Simulation summary

Nb8Au [I4/mmm, #139] / r2SCAN / imaginary part of the interband dielectric function at 0.5 eV 145 / imaginary part of the interband dielectric function at 0.75 eV 85 / imaginary part of the interband dielectric function at 1 eV 67 / imaginary part of the interband dielectric function at 1.25 eV 50 / imaginary part of the interband dielectric function at 1.5 eV 37 / imaginary part of the interband dielectric function at 2 eV 24
La3Ag2Zn [P4/mmm, #123] / r2SCAN / imaginary part of the interband dielectric function at 0.5 eV 79 / imaginary part of the interband dielectric function at 0.75 eV 41 / imaginary part of the interband dielectric function at 1 eV 28 / imaginary part of the interband dielectric function at 1.25 eV 26 / imaginary part of the interband dielectric function at 1.5 eV 21 / imaginary part of the interband dielectric function at 2 eV 14
ScTa4B6 [Cmmm, #65] / r2SCAN / imaginary part of the interband dielectric function at 3 eV 14 / imaginary part of the interband dielectric function at 5 eV 11
Pd3Ag [Imm2, #44] / r2SCAN / imaginary part of the interband dielectric function at 3 eV 10 / imaginary part of the interband dielectric function at 5 eV 5.2
Hf2RhSi2 [P4/mbm] / r2SCAN / imaginary part of the interband dielectric function at 3 eV 20 / imaginary part of the interband dielectric function at 5 eV 11
anti-ThCr2Si2-type Ce2BiO2 / r2SCAN / imaginary part of the interband dielectric function at 0.5 eV 6.3 / imaginary part of the interband dielectric function at 0.75 eV 5.5 / imaginary part of the interband dielectric function at 1 eV 5.4 / imaginary part of the interband dielectric function at 1.25 eV 4.8 / imaginary part of the interband dielectric function at 1.5 eV 5.2 / imaginary part of the interband dielectric function at 2 eV 4.7
BaScSb [I4/mmm, #139] / r2SCAN+rVV10 / imaginary part of the interband dielectric function at 0.5 eV 19 / imaginary part of the interband dielectric function at 0.75 eV 16 / imaginary part of the interband dielectric function at 1 eV 11 / imaginary part of the interband dielectric function at 1.25 eV 8.1 / imaginary part of the interband dielectric function at 1.5 eV 6.4 / imaginary part of the interband dielectric function at 2 eV 8.3
VMn3Ru4 [Pmmm, #47] / r2SCAN / imaginary part of the interband dielectric function at 3 eV 25 / imaginary part of the interband dielectric function at 5 eV 10
YSc5Ni4 [P4/mmm, #123] / r2SCAN / imaginary part of the interband dielectric function at 3 eV 12 / imaginary part of the interband dielectric function at 5 eV 8.7
Y2ScCu [P4mm, #99] / r2SCAN / imaginary part of the interband dielectric function at 0.5 eV 59 / imaginary part of the interband dielectric function at 0.75 eV 44 / imaginary part of the interband dielectric function at 1 eV 34 / imaginary part of the interband dielectric function at 1.25 eV 27 / imaginary part of the interband dielectric function at 1.5 eV 19 / imaginary part of the interband dielectric function at 2 eV 13
Zr5Ga2C3 [R-3m, #166] / r2SCAN / imaginary part of the interband dielectric function at 3 eV 13 / imaginary part of the interband dielectric function at 5 eV 10
Sc4Ru5In [P4/mmm, #123] / r2SCAN / imaginary part of the interband dielectric function at 3 eV 12 / imaginary part of the interband dielectric function at 5 eV 12
LuRuB2 [Pnma] / r2SCAN / imaginary part of the interband dielectric function at 0.5 eV 49 / imaginary part of the interband dielectric function at 0.75 eV 22 / imaginary part of the interband dielectric function at 1 eV 17 / imaginary part of the interband dielectric function at 1.25 eV 19 / imaginary part of the interband dielectric function at 1.5 eV 23 / imaginary part of the interband dielectric function at 2 eV 22
YbMgSn [P-62m] / r2SCAN / imaginary part of the interband dielectric function at 3 eV 15 / imaginary part of the interband dielectric function at 5 eV 5.0
Mg2Ag8Zn [Imm2, #44] / r2SCAN / imaginary part of the interband dielectric function at 0.5 eV 105 / imaginary part of the interband dielectric function at 0.75 eV 39 / imaginary part of the interband dielectric function at 1 eV 19 / imaginary part of the interband dielectric function at 1.25 eV 12 / imaginary part of the interband dielectric function at 1.5 eV 13 / imaginary part of the interband dielectric function at 2 eV 4.6
VNi3Pd2 [Cmmm, #65] / r2SCAN / imaginary part of the interband dielectric function at 0.5 eV 88 / imaginary part of the interband dielectric function at 0.75 eV 68 / imaginary part of the interband dielectric function at 1 eV 75 / imaginary part of the interband dielectric function at 1.25 eV 70 / imaginary part of the interband dielectric function at 1.5 eV 58 / imaginary part of the interband dielectric function at 2 eV 37
Sc3Zn2In3 [P-62m] / r2SCAN / imaginary part of the interband dielectric function at 3 eV 14 / imaginary part of the interband dielectric function at 5 eV 8.2
YMgRh4Al2 [P4/mmm] / r2SCAN / imaginary part of the interband dielectric function at 3 eV 14 / imaginary part of the interband dielectric function at 5 eV 7.8
Ba4SrMg5 [P4/mmm] / r2SCAN / imaginary part of the interband dielectric function at 3 eV 6.9 / imaginary part of the interband dielectric function at 5 eV 2.0
Ca3Ni7In2 [R-3m, #166] / r2SCAN / imaginary part of the interband dielectric function at 3 eV 9.2 / imaginary part of the interband dielectric function at 5 eV 4.2
Ti8Ta [I4/mmm, #139] / r2SCAN / imaginary part of the interband dielectric function at 0.5 eV 23 / imaginary part of the interband dielectric function at 0.75 eV 28 / imaginary part of the interband dielectric function at 1 eV 32 / imaginary part of the interband dielectric function at 1.25 eV 34 / imaginary part of the interband dielectric function at 1.5 eV 23 / imaginary part of the interband dielectric function at 2 eV 17
TaNb5Ru6 [Immm, #71] / r2SCAN / imaginary part of the interband dielectric function at 3 eV 29 / imaginary part of the interband dielectric function at 5 eV 16
Ni2PdS4 [Fd-3m] / r2SCAN / imaginary part of the interband dielectric function at 3 eV 13 / imaginary part of the interband dielectric function at 5 eV 3.0
Ag2S [P212121, #19] / r2SCAN / imaginary part of the interband dielectric function at 3 eV 13 / imaginary part of the interband dielectric function at 5 eV 8.8
Ca2PtGa3 [P63/mmc] / r2SCAN / imaginary part of the interband dielectric function at 3 eV 16 / imaginary part of the interband dielectric function at 5 eV 7.4
CaY2Te3 [Immm, #71] / r2SCAN+rVV10 / imaginary part of the interband dielectric function at 0.5 eV 11 / imaginary part of the interband dielectric function at 0.75 eV 18 / imaginary part of the interband dielectric function at 1 eV 4.4 / imaginary part of the interband dielectric function at 1.25 eV 2.2 / imaginary part of the interband dielectric function at 1.5 eV 1.6 / imaginary part of the interband dielectric function at 2 eV 1.8
Y3Co4B4C3 [I4/mmm, #139] / r2SCAN / imaginary part of the interband dielectric function at 0.5 eV 39 / imaginary part of the interband dielectric function at 0.75 eV 30 / imaginary part of the interband dielectric function at 1 eV 27 / imaginary part of the interband dielectric function at 1.25 eV 28 / imaginary part of the interband dielectric function at 1.5 eV 26 / imaginary part of the interband dielectric function at 2 eV 20
MgPdCu [Cm, #8] / r2SCAN / imaginary part of the interband dielectric function at 3 eV 7.7 / imaginary part of the interband dielectric function at 5 eV 5.6
Th4P3S [R-3m] / r2SCAN / imaginary part of the interband dielectric function at 3 eV 3.9 / imaginary part of the interband dielectric function at 5 eV 10
NbPd6Ga [P4/mmm, #123] / r2SCAN / imaginary part of the interband dielectric function at 0.5 eV 12 / imaginary part of the interband dielectric function at 0.75 eV 32 / imaginary part of the interband dielectric function at 1 eV 58 / imaginary part of the interband dielectric function at 1.25 eV 51 / imaginary part of the interband dielectric function at 1.5 eV 45 / imaginary part of the interband dielectric function at 2 eV 35
Zr8Cu3Ag [P4/mmm] / r2SCAN / imaginary part of the interband dielectric function at 0.5 eV 53 / imaginary part of the interband dielectric function at 0.75 eV 53 / imaginary part of the interband dielectric function at 1 eV 36 / imaginary part of the interband dielectric function at 1.25 eV 36 / imaginary part of the interband dielectric function at 1.5 eV 30 / imaginary part of the interband dielectric function at 2 eV 22
V3AuC [Pm-3m, #221] / r2SCAN / imaginary part of the interband dielectric function at 0.5 eV 47 / imaginary part of the interband dielectric function at 0.75 eV 49 / imaginary part of the interband dielectric function at 1 eV 33 / imaginary part of the interband dielectric function at 1.25 eV 33 / imaginary part of the interband dielectric function at 1.5 eV 29 / imaginary part of the interband dielectric function at 2 eV 27